When Sc4NiPt2Zn in R-3m is calculated with r²SCAN, the E above hull is 11 meV atom⁻¹, the cohesive energy per atom is 5.09 eV per atom, the N(E_F) is 0.66 per eV per atom, the γ_band is 12.48 mJ/(mol K²), the volumetric mass density is 8.31 g/cm^3 and the ΔE_f with SOC is -0.890 eV per atom. When BaAu2GaSn in I-4m2 is calculated with r²SCAN, the E above hull is 43 meV atom⁻¹, the cohesive energy per atom is 3.59 eV per atom, the N(E_F) is 0.46 per eV per atom, the γ_band is 5.45 mJ/(mol K²), the volumetric mass density is 9.61 g/cm^3 and the ΔE_f with SOC is -0.604 eV per atom. We ran r²SCAN on MgMn2C in P6_3/mmc and found that its E above hull is 56 meV atom⁻¹, its cohesive energy per atom is 3.95 eV per atom, its N(E_F) is 0.42 per eV per atom, its γ_band is 4.00 mJ/(mol K²) and its volumetric mass density is 4.73 g/cm^3. When Nb4AuC3 in P63/mmc is calculated with r²SCAN, the E above hull is 35 meV atom⁻¹, the cohesive energy per atom is 7.07 eV per atom, the N(E_F) is 0.48 per eV per atom, the γ_band is 9.04 mJ/(mol K²), the volumetric mass density is 9.56 g/cm^3 and the ΔE_f with SOC is -0.575 eV per atom. We ran r²SCAN on Ca2Rh3Ir2B4 in Fmmm and found that its E above hull is 5 meV atom⁻¹, its cohesive energy per atom is 6.13 eV per atom, its N(E_F) is 0.33 per eV per atom, its γ_band is 8.7 mJ/(mol K²), its volumetric mass density is 8.99 g/cm^3 and its ΔE_f with SOC is -0.717 eV per atom. When CaPt2AlGe in P4/nmm is calculated with r²SCAN, the E above hull is 41 meV atom⁻¹, the cohesive energy per atom is 5.17 eV per atom, the N(E_F) is 0.56 per eV per atom, the γ_band is 6.55 mJ/(mol K²), the volumetric mass density is 9.51 g/cm^3 and the ΔE_f with SOC is -0.974 eV per atom. When MnPd4Al in Cmmm is calculated with r²SCAN, the E above hull is 32 meV atom⁻¹, the cohesive energy per atom is 4.48 eV per atom, the N(E_F) is 0.28 per eV per atom, the γ_band is 4.02 mJ/(mol K²) and the volumetric mass density is 9.62 g/cm^3. When BaPdPbSn2 in I4mm is calculated with r²SCAN, the E above hull is 12 meV atom⁻¹, the cohesive energy per atom is 3.72 eV per atom, the N(E_F) is 0.37 per eV per atom, the γ_band is 4.40 mJ/(mol K²), the volumetric mass density is 8.10 g/cm^3 and the ΔE_f with SOC is -0.628 eV per atom. We ran r²SCAN on Ca3Au9In2 in Immm and found that its E above hull is 39 meV atom⁻¹, its cohesive energy per atom is 3.56 eV per atom, its N(E_F) is 0.29 per eV per atom, its γ_band is 9.5 mJ/(mol K²), its volumetric mass density is 11.66 g/cm^3 and its ΔE_f with SOC is -0.573 eV per atom. We ran r²SCAN on CaRuRhC2 in I-4m2 and found that its E above hull is 276 meV atom⁻¹, its cohesive energy per atom is 5.74 eV per atom, its N(E_F) is 0.34 per eV per atom, its γ_band is 4.00 mJ/(mol K²) and its volumetric mass density is 6.34 g/cm^3. We ran r²SCAN on Co2Ni9Ga in P4/mmm and found that its E above hull is 18 meV atom⁻¹, its cohesive energy per atom is 4.60 eV per atom, its N(E_F) is 0.73 per eV per atom, its γ_band is 20.8 mJ/(mol K²) and its volumetric mass density is 9.19 g/cm^3. When Zr2AgAl2 in P4/mbm is calculated with r²SCAN, the E above hull is 43 meV atom⁻¹, the cohesive energy per atom is 4.69 eV per atom, the N(E_F) is 0.33 per eV per atom, the γ_band is 3.95 mJ/(mol K²) and the volumetric mass density is 5.99 g/cm^3. We ran r²SCAN on Yb2MgIrO6 in R-3 and found that its E above hull is 109 meV atom⁻¹, its cohesive energy per atom is 5.51 eV per atom, its N(E_F) is 0.44 per eV per atom, its γ_band is 10.4 mJ/(mol K²), its volumetric mass density is 9.44 g/cm^3 and its ΔE_f with SOC is -2.554 eV per atom. We ran r²SCAN on Y5Si2Te in I4/mcm and found that its E above hull is 67 meV atom⁻¹, its cohesive energy per atom is 4.89 eV per atom, its N(E_F) is 0.64 per eV per atom, its γ_band is 12.00 mJ/(mol K²), its volumetric mass density is 5.06 g/cm^3 and its ΔE_f with SOC is -0.864 eV per atom. We ran r²SCAN on BaInGa in P4/nmm and found that its E above hull is 76 meV atom⁻¹, its cohesive energy per atom is 2.97 eV per atom, its N(E_F) is 0.15 per eV per atom, its γ_band is 1.05 mJ/(mol K²) and its volumetric mass density is 5.79 g/cm^3. We ran r²SCAN on Zr3Co2CuAl3 in P-62m and found that its E above hull is 0.0 meV atom⁻¹, its cohesive energy per atom is 5.10 eV per atom, its N(E_F) is 0.23 per eV per atom, its γ_band is 4.95 mJ/(mol K²) and its volumetric mass density is 6.16 g/cm^3.